Computed values

1. zinc-blende cadmium selenide (F-43m): PBE unit cell volume (8 atoms) 239.1 Å³, volume per atom 29.89 Å³
2. Nb3Br7Cl (P3m1): r²SCAN+rVV10 unit cell volume 279.1 Å³, number of atoms in the cell 11
3. ScVSb (I4/mmm): HSE06 unit cell volume 229.9 Å³, number of atoms in the cell 12
4. Cu6FeGeS8 (F-43m): PBEsol conventional cell volume (Z = 4) 1112 Å³
5. AsN (Pca21): r²SCAN+rVV10 conventional cell volume 126.6 Å³, number of atoms in the cell 8, volume per atom 15.83 Å³
6. Ta4Al3 (P6/mmm): r²SCAN+SOC unit cell volume (Z = 1) 115.8 Å³
7. Sc5Zr4N10 (C2/m): r2SCAN volume of the unit cell (38 atoms) 461.7 Å³
8. Bi2MgSe2S2 (R-3m): HSE06+D3 unit-cell volume (hexagonal axes, Z = 3) 497.7 Å³